| Compound | Space group | Functional | Result |
|---|---|---|---|
| PbK2I4 | Cmmm, orthorhombic | r²SCAN shifted to the HSE06 gap with spin–orbit coupling | refractive index n_a at 589 nm 2.08; b-axis refractive index at 589 nm 2.12; index of refraction for c-polarized light (589 nm) 2.19 |
| Ga2Se2S | Cc | r2SCAN meta-GGA | energy separation between the two highest valence bands 0.14 eV |